Calculated properties

NaO3 (No. 4), +0.5% strain applied along the [001] axis
functional: DFT-PBEsol
lowest optical phonon at the zone centre (negative if imaginary): 74.23 cm⁻¹

BaAl2O(BO3)2 (No. 155), substitutional Si on the B site
functional: r2SCAN with HSE06 band edges
zero phonon line (hole capture at charge 0): 3.21 eV
relaxation energy (hole capture at charge 0): 2.00 eV
mean phonon energy (hole capture at charge 0): 58 meV
classical barrier to nonradiative capture (hole capture at charge 0): 0.19 eV
emission peak if radiative (hole capture at charge 0): 1.22 eV
emission width at 300 K (hole capture at charge 0): 0.89 eV

Ba3Ga2O6 (No. 139), holes
functional: HSE06 with spin–orbit coupling
highest power factor over relaxation time (with a coefficient of at least 100 microvolt per K, 300 K): 10 ×10¹⁰ W/(m K² s)

Y3Pt8Au (No. 160)
functional: DFT-r2SCAN
resistivity times mean free path along worst axis: 15.6 ×10⁻¹⁶ Ω m²

CaWO4 (No. 88)
functional: vdW-DF2
elastic constant C33: 118 GPa
elastic constant C44: 32.1 GPa
elastic constant C66: 40.2 GPa
experimental value: C33 = 128 GPa (single crystal, 293 K), C44 = 33.5 GPa (tetragonal, single crystal, 298 K), C66 = 44.9 GPa (single crystal, 293 K)

CaAl2O4 (P21/c), at 600 K
functional: DFT-r2SCAN
median free path (heat carriers): 5.1 nm
median speed (heat carriers): 3.2 km/s
median lifetime (heat carriers): 1.7 ps

EuNi2V2O8 (R-3)
functional: r2SCAN+U
mean spins with what they induce (Eu): 6.99 μB
mean spins with what they induce (Ni): 1.98 μB

PdRhTeO6 (P-31c)
functional: DFT-r2SCAN
states at the Fermi level: 0.14 per eV per atom

K4CaNp3O12 (Im-3m)
functional: DFT-r2SCAN
net moment: 0.0 μB/atom

wolframite InTaO4 (P2/c), holes
functional: HSE06 with spin–orbit coupling
Seebeck coefficient at 300 K (doping 1e+18 per cm³): 689 μV/K
Seebeck coefficient at 300 K (doping 1e+19 per cm³): 491 μV/K
Seebeck coefficient at 300 K (doping 1e+20 per cm³): 301 μV/K
Seebeck coefficient at 300 K (doping 1e+21 per cm³): 155 μV/K

stannite Cu2CdGeSe4 (No. 121), substitutional Au on the Cu site, Au doping level: 12.5%
functional: DFT-PBEsol
lattice constant a: 5.761 Å
lattice constant c: 11.07 Å
mean distance from the doped site to its 4 nearest neighbours: 2.548 Å
change in volume per atom: 1.530 %

KVS2 (No. 15)
functional: r2SCAN+rVV10
energy of formation: -1.3 eV/atom